DFT results

[r2SCAN] SrMnNiP2 in I-4m2, #119: total spin moment = 3.0 μB per formula unit
[r2SCAN] Rb6Po2S in P-3m1, #164: total spin moment = 0.00 μB per formula unit
[r2SCAN] YbIrGaGe in Pnma, #62 (remark: the magnetic order is undecided): total spin moment = 0.00 μB per formula unit
[r2SCAN] YReN3 in Pnma, #62: total spin moment = 0.00 μB per formula unit
[PBE] MnFeTe2 in P-3m1 (remark: another spin order may be lower): total spin moment = 4.69 μB per formula unit
[r2SCAN] BaCeCl3F3 in P-6, #174: total spin moment = 0.00 μB per formula unit
[LDA] cubic BaFeO3: total spin moment = 3.47 μB per formula unit
[HSEsol] K2Se2 in P-62m, #189: total spin moment = 0.00 μB per formula unit
[r2SCAN] Zr5BeSn3 in P6_3/mcm, #193: total spin moment = 0.00 μB per formula unit
[r2SCAN] Zn15CrHf16O48 in P1, #1 (remark: the magnetic order is undecided): total spin moment = 4.0 μB per formula unit
[optB88-vdW] K3Cr2P3S12 in P2_1/c, #14 (remark: it relaxed far from the starting structure; in its own antiferromagnetic order): total spin moment = 0.00 μB per formula unit
[PBE] wolframite-type MnMoO4: total spin moment = 0.00 μB per formula unit
[r2SCAN] La3Au4InSn2 in P3m1: total spin moment = 0.00 μB per formula unit
[r2SCAN] Co2PdPtNi8 in C2/m, #12 (remark: another spin order may be lower): total spin moment = 10.85 μB per formula unit
[r2SCAN] Re2Si in Pnma, #62: total spin moment = 0.00 μB per formula unit
[PBEsol] Ac3O4 in P-3m1, #164: total spin moment = 0.00 μB per formula unit
[r2SCAN] Ti4Mn3Ru in P4/mmm, #123: total spin moment = 2.58 μB per formula unit
[r2SCAN] Ti2NbAl2 in P2_1/m, #11: total spin moment = 0.01 μB per formula unit
[PBEsol] orthorhombic Y2Mo3O12 in Pbcn, #60: total spin moment = 0.00 μB per formula unit
[r²SCAN+rVV10] AlVO4 in C2/m, #12: total spin moment = 0.00 μB per formula unit
[r2SCAN] Li3TiN2 in Ia-3: total spin moment = 0.00 μB per formula unit
[HSE06] Cs4IrO4 in C2/m, #12 (remark: other calculations of this phase find no net moment): total spin moment = 3.00 μB per formula unit
[r2SCAN] Co7NiP4 in Pm, #6: total spin moment = 0.00 μB per formula unit
[optB88-vdW] MnFe2Co in R-3m, #166 (remark: another spin order may be lower): total spin moment = 9.40 μB per formula unit
[r2SCAN] AgMg2InSe4 in Cm, #8: total spin moment = 0.00 μB per formula unit
[r²SCAN+rVV10] Hf4CoAg in P4/mmm, #123 (remark: other calculations of this phase find no net moment): total spin moment = 1.02 μB per formula unit
[r2SCAN] HfTiIr in I4mm, #107: total spin moment = 0.00 μB per formula unit
[r2SCAN] K3MoN3 in Cmcm, #63: total spin moment = 0.00 μB per formula unit
[r2SCAN] MgAl28O42 in R3, #146: total spin moment = 0.00 μB per formula unit
[r2SCAN] FeCo3Al2 in P4/mmm, #123: total spin moment = 5.24 μB per formula unit
[r2SCAN] MgTiN2 in R-3m, #166: total spin moment = 0.00 μB per formula unit
[r2SCAN] Ta3Co4Zn in R-3m, #166: total spin moment = 5.00 μB per formula unit